When PbFCl-type SrIF is calculated with r²SCAN, the net moment per formula unit is 0.00 μB. When wurtsalt ZnZrN2 (space group P3m1) is calculated with rev-vdW-DF2, the net moment per formula unit is 0.00 μB. When rhombohedral SnNa (space group No. 166) is calculated with r²SCAN, the net moment per formula unit is 0.00 μB. When orthorhombic Cu2LiRbBr4 (space group No. 23) is calculated with r²SCAN+rVV10, the net moment per formula unit is 0.00 μB. When NpBr3 (space group P63/m) is calculated with PBEsol+U+SOC (remark: other calculations of this phase find no net moment), the net moment per formula unit is 3.65 μB. When chalcopyrite SnMnAs2 is calculated with r²SCAN, the net moment per formula unit is 0.00 μB. We ran r²SCAN on cubic Hf2GeN4 (space group No. 227) and found that its net moment per formula unit is 0.00 μB. We ran r²SCAN on orthorhombic Sn3FeMn2 (space group No. 65) and found that its net moment per formula unit is 0.00 μB.